DFT results

| compound | space group | case | method | remark | result |
|---|---|---|---|---|---|
| silicon disulfide (SiS2) | No. 14 | - | the Bethe-Salpeter equation (on r2SCAN's bands) | - | binding energy of the lowest singlet exciton by the Bethe-Salpeter equation 0.530 eV; height of the first bright exciton above the lowest singlet 191 meV; total oscillator strength of the first bright exciton 0.98 per nm³; best-polarised oscillator strength of the first bright exciton 2.9 per nm³; height of the lowest singlet exciton above the lowest triplet 262.3 meV |
| Ca4SO3 | No. 221 | - | DFT-PBE | doubtful: it includes the strain energy of another functional's geometry | energy of mixing from CaO and CaS in the Fm-3m structure 237.1 meV/atom |
| Zr2Se5S | P-1 | - | r2SCAN+rVV10 | - | density 5.40 g/cm³; energy above competing phases 6 meV/atom; cohesive energy 4.85 eV/atom |
| CoFeP | No. 129 | - | DFT-PBE | - | formation energy -0.50 eV/atom |
| FeCdF4 | No. 15 | - | r2SCAN+U | the magnetic order is undecided | lead of parallel spins over the best other order 0.0 meV per magnetic atom |
| Al6ScLi | No. 225 | - | DFT-PBE | - | bulk modulus 76 GPa |
| Rb2HgGeTe4 | I-42m | - | r2SCAN+rVV10 | - | bulk modulus 21 GPa |
| SiGe | No. 160 | (0001) biaxial strain, ε = +0.5% | DFT-PBE | - | lowest optical phonon at the zone centre (negative if imaginary) 88.26 cm⁻¹ |
| Sn2K3O3Br | No. 164 | - | DFT-HSE06 | - | theoretical least direct gap 3.18 eV |
| Sr4TeO3 | No. 221 | - | DFT (LDA) | - | theoretical band gap 2.02 eV |
| Be4URbAs4 | No. 123 | - | DFT-r2SCAN | - | volume 18.8 Å³/atom |
| K2ZnO2 | Ibam | interstitial O | DFT-r2SCAN | - | binding energy of one added O atom 0.19 eV; volume that one added O atom takes up 13.9 Å³; change of the cell's net moment with one O atom added 0.00 μB |